DFT results

crystal; space group; functional; magnetic moment [μB/formula unit]
Ba₃Pb₄Se₂Te₅; #160; r2SCAN+rVV10; 0.00